Computed values

tetragonal CuAlO2 in I-42d by LDA -> unit cell volume (Z = 4) 167.4 Å³, volume per atom 10.46 Å³
Fr2AgInCl6 in Fm-3m by r²SCAN+D3(BJ) -> unit cell volume (40 atoms) 1161 Å³
trigonal Ti9Re7Ni2 in P-31m by r2SCAN -> unit cell volume 263.7 Å³, number of formula units Z 1
Sc6IrAs2 in P-62m by r2SCAN -> unit cell volume (Z = 1) 181.9 Å³, volume per atom 20.21 Å³
NaCl-type InP by LDA -> unit cell volume (8 atoms) 159.4 Å³
orthorhombic Ta4Co5IrAl6 in Fmm2 by PET-OMat-S (machine-learned potential) -> unit cell volume 906.0 Å³, number of atoms in the cell 64
tetragonal YScCu in I4mm by PBEsol -> unit cell volume 128.9 Å³, number of formula units Z 2
rhombohedral Mg3VRh4 in R-3m by r2SCAN -> unit cell volume (hexagonal axes) 343.2 Å³, number of atoms in the cell 24, volume per atom 14.30 Å³
trigonal CaAl2Ge2 in P-3m1 by LAK -> unit cell volume (Z = 1) 110.1 Å³
tetragonal La2BiO2 in I4/mmm by HSE06 -> unit cell volume (10 atoms) 235.9 Å³, volume per atom 23.59 Å³
tetragonal RbMnSb in P4/nmm by r²SCAN+rVV10 -> unit cell volume (Z = 2) 186.1 Å³
triclinic LiScHf5Zr14O39 in P1 by r2SCAN -> unit cell volume (Z = 1) 704.4 Å³, volume per atom 11.74 Å³
ZrCu2Cd in Fm-3m by r2SCAN -> unit cell volume (16 atoms) 256.0 Å³, volume per atom 16.00 Å³
HfZrO4 in I-4m2 by vdW-DF-cx -> unit cell volume (12 atoms) 169.0 Å³
orthorhombic Ti2GaGe3 in Pmma by r2SCAN -> unit cell volume (Z = 2) 190.7 Å³, volume per atom 15.89 Å³
Na2CoO3 in Cmc21 by r²SCAN+U -> unit cell volume (Z = 4) 336.5 Å³